First-principles data

| Crystal | Symmetry | Theory | Electron occupation of the 5p subshell per tellurium atom | Occupied Te 5p band center relative to the Fermi level [eV] |
|---|---|---|---|---|
| Ag6CdTe4 | I-42m | r2SCAN+rVV10 | 4.8 | -2.97 |